BaLa2O4 in Pnma by r2SCAN → unit cell volume 501.8 Å³, number of formula units Z 4
K3MgF5 in P4/mmm by r2SCAN → volume of the conventional unit cell 141.9 Å³, number of formula units Z 1, volume per atom 15.77 Å³
BeCu2 in Fd-3m by PBEsol → cell volume (Z = 8) 281.2 Å³
K2NbCl2Br4 in C2/m by r2SCAN → unit cell volume 544.6 Å³, number of formula units Z 2, volume per atom 30.25 Å³
Ta2Fe4GaAl in P4/mmm by r2SCAN → unit cell volume 100.8 Å³, number of formula units Z 1
LiFeSiO4 in Pc by r2SCAN+U+rVV10 → conventional cell volume 166.0 Å³, number of formula units Z 2
Cs2NaLi2Br5 in C2/m by PBEsol → volume of the unit cell 632.1 Å³, number of atoms in the cell 20
AgCdGaSe3 in Cm by r2SCAN+rVV10 → unit cell volume 309.8 Å³, number of atoms in the cell 12
Cd5S2SeTe2 in C2/m by r2SCAN → unit cell volume 481.1 Å³, number of formula units Z 2
EuGd3Al4 in I4/mmm by PBE → volume of the conventional unit cell 393.8 Å³, number of atoms in the cell 16
alamosite (lead(II) metasilicate) by r2SCAN0 → conventional cell volume (60 atoms) 889.2 Å³
Y2InSn3 in Amm2 by r2SCAN → unit cell volume 313.6 Å³, number of atoms in the cell 12